Computed values

r2SCAN gives Mg2Zn2SnWO8 (C2/m) a cell volume V of 320.7 Å³ and a number of formula units Z of 2. PBE predicts that Mg₅Ge₃H (#140) has a cell volume V (36 atoms) of 645.3 Å³ and a volume per atom of 17.93 Å³. LDA gives Cs₂SnCl₄IBr (#107) a cell volume V of 552.0 Å³ and a number of formula units Z of 2. r2SCAN gives ZrHf₃O₈ (#10) a cell volume V of 151.7 Å³ and a number of formula units Z of 1. PBEsol predicts that LaMnSi₂ (#63) has a cell volume V of 287.2 Å³ and a number of atoms in the cell of 16. r2SCAN predicts that B3Sb2P (Cmc21) has a cell volume V of 374.9 Å³ and a number of atoms in the cell of 24. r2SCAN predicts that Ga2AlN2As (Imm2) has a cell volume V of 172.6 Å³ and a number of formula units Z of 2. rev-vdW-DF2 gives FeNbS₄ (#6) a cell volume V (Z = 2) of 207.1 Å³. HSE06 predicts that Rb3NaCuI5 (Imm2) has a cell volume V (20 atoms) of 809.2 Å³. r2SCAN predicts that WMo₇N₁₂ (#5) has a cell volume V of 398.8 Å³ and a number of atoms in the cell of 40. PET-MAD-S 1.6 (machine-learned potential) gives InGaN₂ (#115) a cell volume V of 53.45 Å³ and a number of formula units Z of 1. r2SCAN gives ZnGeF4 (P21/c) a cell volume V of 691.7 Å³ and a number of atoms in the cell of 48. rev-vdW-DF2 predicts that Cr2TaNbSe8 (Pm) has a cell volume V (12 atoms) of 258.5 Å³. PBEsol predicts that Nb₅Ru₃ (#123) has a cell volume V (Z = 1) of 128.0 Å³ and a volume per atom of 16.01 Å³. rVV10 predicts that HfGeSn2Se8 (P-1) has a cell volume V of 314.9 Å³, a number of atoms in the cell of 12 and a volume per atom of 26.24 Å³. r2SCAN predicts that LiSm₃SnSe₃S₄ (#173) has a cell volume V (Z = 2) of 554.6 Å³. r2SCAN predicts that Ni₂Ga₃ (#116) has a cell volume V (20 atoms) of 276.6 Å³. r2SCAN gives CaGeAs2O8 (C2/m) a cell volume V of 299.0 Å³ and a number of formula units Z of 2. PBEsol gives Pb₄Sn₄Se₂Te₅S (#12) a cell volume V (32 atoms) of 961.4 Å³. r2SCAN gives Au4SnGe2 (C2/m) a cell volume V of 580.7 Å³ and a number of atoms in the cell of 28. r2SCAN+D3(BJ) gives BiSI (C2/m) a cell volume V of 378.8 Å³ and a number of formula units Z of 4. LDA predicts that MgSnSe2 (P-3m1) has a cell volume V (Z = 1) of 92.60 Å³. MACE-MPA-0 (machine-learned potential) predicts that Ag2AlBC2 (P-6m2) (remark: doubtful: it relaxed to a cell whose proportions differ from the given one's by over 8%) has a cell volume V of 77.33 Å³ and a number of atoms in the cell of 6. HSE06 predicts that Ba₃Fe₂TiO₉ (#186) has a cell volume V (Z = 2) of 387.6 Å³.